{"compound": "monoclinic Mg2MnN4Nb", "space_group": "P2/m, #10", "method": "r2SCAN", "modulus of the niobium nuclear quadrupole coupling e²Qq/h [MHz]": 72.4, "maximum niobium nuclear quadrupole resonance (NQR) frequency [MHz]": 12.0}
{"compound": "cubic Bi3Sn", "space_group": "Im-3m, #229", "method": "r2SCAN+rVV10", "modulus of rigidity (G) [GPa]": 24, "tensile modulus [GPa]": 63}
{"compound": "CaMgBiH", "space_group": "P4/nmm", "method": "LDA", "minimum optical phonon frequency ω_min at the Γ point (imaginary modes negative) [cm⁻¹]": 65.51}
{"compound": "Ba7Al4Ge9", "space_group": "Fmm2", "system": "(010) surface, ending in half a plane of Ba over Al", "method": "r2SCAN", "vacuum work function [eV]": 2.50}
{"compound": "B2 NiSi", "space_group": "Pm-3m", "system": "(100) surface, ending in half a plane of Ni over Si", "method": "r2SCAN", "out-of-plane displacement of outer nickel atoms (positive away from the slab centre) [Å]": -0.82}
{"compound": "Cu2GeSTeSe", "space_group": "P1", "method": "LDA", "calculated energy band gap [eV]": 0.00}
{"compound": "NbO(AsO4)", "space_group": "P4/n", "system": "holes", "method": "HSE06+SOC", "thermoelectric power at 900 K and a carrier density of 1e+18 cm⁻³ [μV/K]": 860, "thermoelectric power at 900 K and a carrier density of 1e+19 cm⁻³ [μV/K]": 661, "thermoelectric power at 900 K and a carrier density of 1e+20 cm⁻³ [μV/K]": 463, "thermoelectric power at 900 K and a carrier density of 1e+21 cm⁻³ [μV/K]": 265}
{"compound": "double perovskite La2NiO6Ti", "method": "r2SCAN+U with the gap of HSE06, with independent particles", "k (film, λ = 365 nm)": 0.00, "film refractive index at 365 nm": 2.37}